Calculated properties

With r2SCAN+rVV10, we obtain for HgAg$_2$GeSe$_2$S$_2$ (C2) a unit cell volume of 384.3 Å³ and a number of atoms in the cell of 16.

With HSE06, we obtain for triclinic Ti8Al2BiSb (P-1, triclinic) a unit cell volume (12 atoms) of 209.1 Å³.